formula & symmetry & functional & maximum directional plasma frequency ω_p,max [eV] & largest minus smallest principal plasma frequency [eV] \\
\hline
Y₃Sn₂Ge₃ & Cmcm, no. 63 & r2SCAN+rVV10 & 5.03 & 3.61 \\
TaNb₅Te₄ & Cmmm, no. 65 & r2SCAN+rVV10 & 4.93 & 3.47 \\